First-principles data

We ran HSE06 on Li4Sr4As3P (Pm) (at 3 GPa) and found that its longest distance from As to its first shell of neighbours is 3.188 Å and its change in volume is -6.186 %.
When molybdenum diarsenide (Cmc21) (+1% (001) biaxial strain) is calculated with r²SCAN, the longest distance from As to its first shell of neighbours is 2.637 Å and the strain normal to the (001) plane is -0.710 %.